Computed values

1. GeO6Ti2 [No. 72]: derived from HSE06, and from the study of self-trapping (r2SCAN, with the carrier's self-interaction removed), with any spin-orbit correction calculated band gap, with any spin-orbit shift, less the depth of the self-trapped electron's level 4.12 eV
2. RaMn(SO4)2 [C2/m]: r2SCAN+U magnetic moment 0.00 μB per atom
3. Br6GaK3Na2 [No. 12]: r2SCAN+rVV10 shifted to the HSE06 gap refractive index at 589 nm (at 34° from a) 1.80, refractive index at 589 nm (along b) 1.81, refractive index at 589 nm (at 47° from c) 1.82
4. P2S8SrU [No. 135]: r2SCAN+rVV10 magnetic moment 0.17 μB per atom
5. La3Rh8Bi [R3m]: r2SCAN formation energy -0.54 eV per atom
6. CuPd2W [No. 160]: r2SCAN volume 14.4 Å³ per atom
7. Ga2PdRu, (110) thin film, around 9 angstroms thick, outermost gallium swapped out for tin: HISS density of states within about 0.2 eV of the Fermi level 0.290 states/eV per atom
8. CsMgGaF6 [Imma]: HISS calculated band gap by HISS 9.51 eV, calculated excess of the least direct gap over the band gap by HISS 0.13 eV
9. MgPrRh [No. 62]: r2SCAN colour CIELAB (L*) 80, colour CIELAB (a*) -1, colour CIELAB (b*) -1, colour CIELAB (C*) 1
10. RhF3 [R-3c], interstitial H: HSE06 transition level above valence band (+1/0) 2.36 eV, transition level below conduction band (+1/0) 0.79 eV
11. Mn2Au(001) (I4/mmm)/MgTa2O6(100) (P42/mnm) junction: r2SCAN+rVV10 shortest distance across 1.87 Å, interface dipole -1.28 eV
12. MgPd6Sc [No. 123]: SOGGA volume 15.0 Å³ per atom
13. O6SbScTi [No. 163], evaluated at temperature T = 300 K: r2SCAN lattice thermal conductivity (a) 7.8 W/(m K), lattice thermal conductivity (b) 7.8 W/(m K), lattice thermal conductivity (c) 6.4 W/(m K)
14. Ga5Ir6Mn [No. 71]: r2SCAN field gradient Vzz (Mn) -0.33 ×10²¹ V/m², quadrupole coupling size (Mn) 2.64 MHz, highest NQR line (Mn) 0.776 MHz
15. CaFe2Ni3 [No. 191]: TPSS (remark: doubtful: it includes the strain energy of another functional's geometry) formation energy 0.03 eV per atom
16. CrMo2O8Tl [No. 62]: r2SCAN+U electron density of states mass 10 m_e, effective density of conduction states at 300 K 8e+20 per cm³, distance to the next conduction band of its spin 0.00 eV, hole mass 41 m_e, hole density of states mass 16 m_e, effective density of valence states at 300 K 1.6e+21 per cm³
17. Mn9Nb2Sc [No. 12]: r2SCAN mean Bader basin volume (Sc) 11.8 Å³, mean Bader basin volume (Nb) 17.2 Å³, mean Bader basin volume (Mn) 15.0 Å³
18. KLiO5Si2 [No. 4]: HSE06 magnetic moment 0.00 μB per atom
19. Ce2Pt4Si2P [Cm]: r2SCAN electrons per atom (filled shells, Si 3p) 2.8, band centre from the Fermi level (filled shells, Si 3p) -4.09 eV, electrons per atom (filled shells, P 3p) 3.7, band centre from the Fermi level (filled shells, P 3p) -4.62 eV
20. CrO2(110) (P42/mnm)/W(110) (Im-3m) junction, lattice match 2: r2SCAN+rVV10 work of separation 4.12 J/m², shortest distance across 1.82 Å, contact potential 1.15 eV
21. CaLi2O4Si [No. 121], conduction-band electrons: r2SCAN+SOC highest power factor over relaxation time (with a coefficient of at least 100 microvolt per K, 900 K) 14 ×10¹⁰ W/(m K² s)
22. Al2N3Sc [No. 36]: r2SCAN, for one domain at 0 K size of the longitudinal piezoelectric coefficient d along c 19.8 pC/N
23. FNa2NiO4P [No. 14]: r2SCAN+U Curie Weiss temperature 12 K
24. AgMo6Te6 [No. 12]: r2SCAN+rVV10 mean Bader charge (Ag) 0.21 e, mean Bader charge (Mo) 0.47 e, mean Bader charge (Te) -0.51 e
25. CoP [No. 62]: PBE+U magnetic moment 0.17 μB per atom
26. Al2Ca3Pd2 [No. 57]: r2SCAN states at the Fermi level 0.46 per eV per atom
27. AgBa8N2 [No. 12]: r2SCAN+rVV10 states at the Fermi level per eV per atom of its element (Ba 5d) 0.58, states at the Fermi level per eV per atom of its element (Ag 4d) 0.010, states at the Fermi level per eV per atom of its element (N 2p) 0.14
28. amorphous Hf52Si27Ta11Zr10 oxide: r2SCAN with HSE06's shift (remark: a learned potential made the glass) calculated Tauc gap 5.21 eV, refractive index at 633 nm 1.947
29. Al2Cu2SSe3 [No. 5]: r2SCAN volume 20.7 Å³ per atom
30. Hf2MgNb [No. 123]: r2SCAN plasma frequency 4.41 eV, rms Fermi velocity 3.80 ×10⁵ m/s, resistivity times mean free path 10.3 ×10⁻¹⁶ Ω m², lowest plasma frequency 3.80 eV, highest plasma frequency 4.69 eV, resistivity times mean free path along best axis 9.06 ×10⁻¹⁶ Ω m²
31. AuCdCsSe2 [No. 67]: r2SCAN+rVV10 hole mass (along b) 0.57 m_e, hole mass (along c) 0.84 m_e, hole mass (along a) 1.1 m_e
32. ZnSO4·H2O [C2/c], (010) surface, ending in half a plane of Zn over 2 O, from the bulk band edges: r2SCAN surface electron affinity 3.02 eV